Calculated properties

Fr2NiPo2 (Immm); r2SCAN+rVV10; energy above hull 139 meV/atom; density 7.62 g/cm³; formation energy with spin-orbit coupling -0.520 eV/atom
PdKRbH$_{2}$ (I4mm); DFT-r2SCAN; energy above hull 6 meV/atom; cohesive energy 2.37 eV/atom; density 3.48 g/cm³
NpMn$_{3}$O$_{6}$F$_{2}$ (C2/m); r2SCAN+U; energy above hull 98 meV/atom; density 6.01 g/cm³
CsLuW2O8 (P2/c); DFT-r2SCAN; energy above hull 0.0 meV/atom; cohesive energy 6.38 eV/atom; density 7.45 g/cm³; formation energy with spin-orbit coupling -2.729 eV/atom
TaLaSr$_{2}$O$_{6}$ (P2$_{1}$/c); DFT-r2SCAN; energy above hull 5 meV/atom; cohesive energy 6.62 eV/atom; density 6.52 g/cm³; formation energy with spin-orbit coupling -3.371 eV/atom
Ba3Mo2O6N2 (R-3m); DFT-r2SCAN; energy above hull 9 meV/atom; cohesive energy 5.74 eV/atom; density 5.45 g/cm³
KLiBaCl4 (P21/m); r2SCAN+rVV10; energy above hull 40 meV/atom; cohesive energy 3.95 eV/atom; density 2.92 g/cm³
FeMn$_{2}$SbO$_{6}$ (P2$_{1}$/c); r2SCAN+U; energy above hull 40 meV/atom; density 5.88 g/cm³; formation energy with spin-orbit coupling -1.825 eV/atom [measured: FeMn2SbO6 (ilmenite type, R-3): density = 5.63 g/cm³]
BaLa2WO7 (P21/c); DFT-r2SCAN; energy above hull 0.0 meV/atom; cohesive energy 6.71 eV/atom; density 7.30 g/cm³; formation energy with spin-orbit coupling -3.276 eV/atom
Y$_{5}$C$_{2}$I$_{9}$ (P2$_{1}$/c); r2SCAN+rVV10; energy above hull 0.0 meV/atom; cohesive energy 4.57 eV/atom; density 4.96 g/cm³; formation energy with spin-orbit coupling -1.417 eV/atom
SnPb$_{3}$Te$_{4}$ (Pm$\bar{3}$m); r2SCAN+rVV10; energy above hull 5 meV/atom; cohesive energy 3.28 eV/atom; density 7.72 g/cm³; formation energy with spin-orbit coupling -0.362 eV/atom
NpLiK$_{2}$Se$_{4}$ (P2/m); r2SCAN+rVV10; energy above hull 89 meV/atom; cohesive energy 3.80 eV/atom; density 4.83 g/cm³; formation energy with spin-orbit coupling -1.413 eV/atom